Simulation summary

EuSn3I8 [R-3m] was studied in r²SCAN+rVV10, where its unit cell volume (hexagonal axes, Z = 3) equals 1488 Å³ and its volume per atom equals 41.34 Å³. Within r2SCAN meta-GGA, ThFeGe [I41md] is found to have a unit cell volume of 253.4 Å³, a number of atoms in the cell of 12 and a volume per atom of 21.12 Å³. MnMoPtNi [Pmmm] was studied in PET-OMat-S (machine-learned potential), where its unit cell volume (Z = 1) equals 53.43 Å³ and its volume per atom equals 13.36 Å³. KF [Fm-3m] was studied in DFT (PBEsol), where its unit cell volume equals 148.0 Å³, its number of atoms in the cell equals 8 and its volume per atom equals 18.50 Å³. Ba3EuI8 [I4/mmm] was studied in r²SCAN+rVV10, where its unit cell volume (Z = 2) equals 1086 Å³. VNaO2 [P3m1, #156] was studied in r2SCAN meta-GGA, where its unit cell volume (Z = 2) equals 82.96 Å³. CdLaPO [P4/nmm, #129] was studied in HSE06 hybrid DFT, where its unit cell volume equals 159.4 Å³ and its number of atoms in the cell equals 8. AuPd3Mg4 [R-3m, #166] was studied in PET-OMAD-S (machine-learned potential), where its unit cell volume (hexagonal axes) equals 382.5 Å³, its number of formula units Z equals 3 and its volume per atom equals 15.94 Å³. Within r2SCAN meta-GGA, RuZr6Si2 [P-62m, #189] is found to have a unit cell volume of 177.3 Å³ and a number of formula units Z of 1. Zn6NAsBi2 [Fm-3m] was studied in DFT (PBEsol), where its unit cell volume (Z = 4) equals 744.1 Å³ and its volume per atom equals 18.60 Å³. Within rVV10, C6H3Cl3 [C2/c] is found to have a unit cell volume (Z = 4) of 678.8 Å³. Within r2SCAN meta-GGA, Mg2CaP2O8 [P-3, #147] is found to have a unit cell volume of 174.1 Å³ and a number of formula units Z of 1. Tl2CuSe2O6 [C2/m, #12] was studied in r²SCAN+U+rVV10, where its unit cell volume (Z = 2) equals 376.2 Å³. ordered Mg0.5Zn1.5Cu [P6/mmm, #191] was studied in HISS+SOC, where its unit cell volume (6 atoms) equals 91.62 Å³ and its volume per atom equals 15.27 Å³. InAu2Y2 [P4/mbm, #127] was studied in r2SCAN meta-GGA, where its unit cell volume (Z = 2) equals 234.0 Å³. Ga3Al5As8 [Cm] was studied in r2SCAN meta-GGA, where its unit cell volume equals 730.6 Å³, its number of formula units Z equals 2 and its volume per atom equals 22.83 Å³.